DFT results

La5GaBi2 (space group Pbam) by r2SCAN+rVV10 -> d ln M/d ln V 3.45, bulk modulus −V(∂P/∂V) 45.5 GPa
MnRh₂Al₃ (space group P4/mmm) by r2SCAN -> d ln M/d ln V 1.95, bulk modulus −V(∂P/∂V) 153 GPa
Ni₄Pt₃ (space group Immm) by r2SCAN -> d ln M/d ln V 0.94, bulk modulus −V(∂P/∂V) 229 GPa
CaLa₃Fe (space group Pm3̄m) by r2SCAN -> d ln M/d ln V 2.59, bulk modulus −V(∂P/∂V) 24.4 GPa
SrCoNiGe₂ (space group I4̄m2) by r2SCAN -> d ln M/d ln V 0.74, bulk modulus −V(∂P/∂V) 67.5 GPa
RbEu(NH₂)₃ (space group C2/c) by r2SCAN -> d ln M/d ln V -0.05, bulk modulus −V(∂P/∂V) 9.3 GPa
Pd₂OF₃ (space group Pm) by r2SCAN -> d ln M/d ln V 0.18, bulk modulus −V(∂P/∂V) 90.5 GPa
NiSb3(PO4)6 (space group R3) by r2SCAN+U -> d ln M/d ln V 0.02, bulk modulus −V(∂P/∂V) 72.4 GPa